Ca5In3 (space group P-62m, #189) | DFT-r2SCAN | cell volume 241.4 Å³ | number of atoms in the cell 8
Hf4CN3 (space group Cmmm, #65) | DFT-HSE06 | cell volume (Z = 2) 188.7 Å³
Hf3ZrC4 (space group P4/mmm) | WC | cell volume (8 atoms) 99.47 Å³
ScAg2In (space group Fm-3m) | DFT-r2SCAN | cell volume (16 atoms) 306.0 Å³ | volume per atom 19.13 Å³
rock-salt RbBr | DFT-r2SCAN | cell volume (8 atoms) 332.3 Å³
LiAl3SiAs2 (space group P3m1) | DFT-r2SCAN | cell volume (7 atoms) 143.6 Å³
Zr8Ge7WO32 (space group I-4, #82) | DFT-HSE06 | cell volume (Z = 2) 1007 Å³
Al5P3As2 (space group R3m) | DFT-HSE06 | cell volume (hexagonal axes) 643.6 Å³ | number of formula units Z 3
HfNb4C2N3 (space group R3m, #160) | PET-OMat-S (machine-learned potential) | cell volume (hexagonal axes) 342.3 Å³ | number of formula units Z 3
In3GaAsPSb2 (space group Cm, #8) | DFT-PBEsol | cell volume 464.5 Å³ | number of atoms in the cell 16
HfIn6 (space group Fm-3m) | MACE-MPA-0 (machine-learned potential) | cell volume 710.4 Å³ | number of formula units Z 4
Co4Fe2PtNi3 (space group P4mm, #99) | DFT-PBEsol | cell volume 111.7 Å³ | number of atoms in the cell 10 | volume per atom 11.17 Å³
Hf2Ta2N3 (space group I4/mmm, #139) | DFT-PBEsol | cell volume (Z = 2) 170.9 Å³
Zr6ZnO (space group P-1, #2) | DFT-r2SCAN | cell volume 156.5 Å³ | number of atoms in the cell 8
UCo4Sn (space group F-43m, #216) | HISS | cell volume 317.5 Å³ | number of atoms in the cell 24
TlPbRu2O7 (space group Imma, #74) | DFT-r2SCAN | cell volume 546.0 Å³ | number of formula units Z 4 | volume per atom 12.41 Å³
Si2C3 (space group R3m, #160) | rev-vdW-DF2 | cell volume (hexagonal axes, Z = 6) 288.6 Å³ | volume per atom 9.621 Å³
Ta2Nb2Ru (space group C2/m, #12) | MACE-MPA-0 (machine-learned potential) | cell volume 171.8 Å³ | number of atoms in the cell 10
LaPd3Ga8 (space group Pm-3m) | DFT-r2SCAN | cell volume (Z = 3) 675.4 Å³
CsNbN2 (space group Fd-3m, #227) | DFT-r2SCAN | cell volume 704.3 Å³ | number of atoms in the cell 32
W2TeO9 (space group Cmmm, #65) | PET-OMAD-S (machine-learned potential) | cell volume (Z = 2) 365.4 Å³
Lu2NbVO8 (space group I-4) | BEEF-vdW | cell volume (Z = 2) 292.0 Å³
NbV3Pd8 (space group C2/m, #12) | BEEF-vdW | cell volume (Z = 2) 361.6 Å³
Ti2InC (space group P6_3/mmc, #194) | PET-MAD-S 1.6 (machine-learned potential) | cell volume 120.1 Å³ | number of atoms in the cell 8
MnIr2 (space group C2/m) | DFT-r2SCAN (remark: not the ground state; doubtful) | cell volume (Z = 4) 156.0 Å³
YNiSi (space group Pnma) | DFT-r2SCAN | cell volume 203.5 Å³ | number of atoms in the cell 12
ecandrewsite (ZnTiO3) | SevenNet-0 (machine-learned potential) | cell volume (hexagonal axes, Z = 6) 320.7 Å³
RbK3As2O5 (space group Cm, #8) | DFT-r2SCAN | cell volume 436.3 Å³ | number of formula units Z 2
Sr4Ir6O19 (space group I23, #197) | DFT-r2SCAN | cell volume 797.5 Å³ | number of atoms in the cell 58 | volume per atom 13.75 Å³
SrUO4 (space group Pbcm, #57) | DFT-r2SCAN | cell volume 358.6 Å³ | number of atoms in the cell 24
In2NP (space group P3m1, #156) | AM05 | cell volume 80.81 Å³ | number of formula units Z 1
CdZr3S (space group Cmcm, #63) | DFT-r2SCAN | cell volume (Z = 4) 419.8 Å³ | volume per atom 20.99 Å³